antifluorite dirhodium phosphide / r²SCAN / unit cell volume 167.0 Å³ / number of atoms in the cell 12 / volume per atom 13.92 Å³